SrV$_{2}$O$_{6}$ (C2/m), vanadium-site W by r2SCAN with HSE06 band edges (remark: further charges may be stable; The perfect crystal gains by a distortion that a defect or a carrier set off in another calculation, so it is probably unstable at 0 K, and these numbers are for the undistorted form) -> ZPL energy for hole capture by the 0 charge state 3.14 eV, structural relaxation energy after a defect of charge 0 captures a hole 0.72 eV, avg. phonon energy (h⁺ capture at q = 0) 81 meV, lower bound on the electron–phonon coupling strength (Huang–Rhys S) for hole capture at defect charge 0 8.8, classical barrier height E$_{b}$ for nonradiative h⁺ capture at q = 0 2.05 eV, emission maximum assuming radiative hole capture by a center of charge 0 2.43 eV
InGaZnO4 (P2/m), Mg on Zn's site next to W on In's site, an ordered alloy by r2SCAN meta-GGA -> E$_{b}$ for (Mg$_{Zn}$–W$_{In}$)[+2] from Mg$_{Zn}$[0] + W$_{In}$[+2] (energy cost of separating the pair) 0.01 eV, E$_{b}$ for (Mg$_{Zn}$–W$_{In}$)[+1] from Mg$_{Zn}$[0] + W$_{In}$[+1] (energy cost of separating the pair) 0.01 eV
Fr4Na4Te3Se (I4mm), +2% uniaxial strain along [110] by HISS -> softest optical mode frequency at q = 0 (negative if unstable) 26.82 1/cm
I4/mmm Gd2BiO2(101) on Pbcn BiVO4(010) by r2SCAN+rVV10 -> shortest film–substrate distance 2.27 Å, interfacial dipole -2.86 eV